Simulation summary

When Li2Mn3O7 (space group P-1) is calculated with r2SCAN meta-GGA, the bulk modulus B is 100 GPa.